Simulation summary

Calculations on Rb3K3Pd3SiC5 (P3) (far pair) with LC-ωPBE yield a calculated maximum bandgap in the neighbourhood of the Fermi energy of 5.634 eV and a calculated HOMO-LUMO gap of 5.634 eV.

Calculations on InGaSe2 (No. 51) with TASK yield a calculated maximum bandgap in the neighbourhood of the Fermi energy of 1.838 eV and a calculated HOMO-LUMO gap of 1.838 eV.